DFT results

[r²SCAN+U+rVV10] VOI (Pmmn, no. 59): closest V–O contact distance = 1.97 Å, closest V–I contact distance = 2.73 Å
[r²SCAN+rVV10] TlAg2RuCl8 (P2/m, no. 10): closest Ru–Cl contact distance = 2.35 Å, closest Tl–Cl contact distance = 2.57 Å, closest Ag–Cl contact distance = 2.64 Å
[r²SCAN+rVV10] Rb3Sc2US6 (C2/m, no. 12): closest Sc–S contact distance = 2.64 Å, closest U–S contact distance = 2.79 Å, closest Rb–S contact distance = 3.20 Å
[r2SCAN] K2B12F12·4H2O (P-1, no. 2): closest H–O contact distance = 0.96 Å, closest B–F contact distance = 1.38 Å, closest K–O contact distance = 2.66 Å
[r²SCAN+rVV10] Rb2DyAcSe4 (P2/m, no. 10): closest Dy–Se contact distance = 2.90 Å, closest Ac–Se contact distance = 3.08 Å, closest Rb–Se contact distance = 3.38 Å
[r2SCAN] Pd8InSi2 (C2/m): closest Pd–Si contact distance = 2.37 Å, closest Pd–In contact distance = 2.66 Å
[r²SCAN+rVV10] SmHIBr (R3m, no. 160): closest Sm–H contact distance = 2.30 Å, closest Sm–Br contact distance = 2.98 Å, closest H–I contact distance = 3.14 Å
[r2SCAN] CrVS3 (P21/m): closest V–S contact distance = 2.28 Å, closest Cr–S contact distance = 2.37 Å
[r2SCAN] Ag2ZnF8 (P4/mcc, no. 124): closest Ag–F contact distance = 1.93 Å, closest Zn–F contact distance = 2.15 Å
[r²SCAN+rVV10] H3PO4 (P2_1/c, no. 14): closest H–O contact distance = 0.98 Å, closest P–O contact distance = 1.50 Å
[r²SCAN+rVV10] C10H12CuN4O4 (P2_1/c, no. 14): closest N–H contact distance = 1.02 Å, closest C–H contact distance = 1.08 Å, closest C–O contact distance = 1.24 Å, closest C–N contact distance = 1.34 Å, closest Cu–N contact distance = 1.95 Å
[r2SCAN] TeO2 (C2, no. 5): closest Te–O contact distance = 1.85 Å